Computed values

Crystal  Symmetry  System  Method  Result
CdAlAsSe  R3m  carbon substituting for arsenic, defect formation energy minimized over growth conditions  r²SCAN+rVV10 with HSE06 band edges  formation energy with Fermi level at valence band top (charge 0) 2.94 eV; formation energy with Fermi level at valence band top (charge -1) 3.02 eV
C32H28F6N8O4Zn  P-1  Cl on F's site, site 2i at 0.5 1.0 0.66, in equilibrium with the phases into which the crystal would decompose  r²SCAN+rVV10 with HSE06 band edges  formation energy with Fermi level at valence band top (charge -1) 4.90 eV; formation energy with Fermi level at valence band top (charge -2) 9.73 eV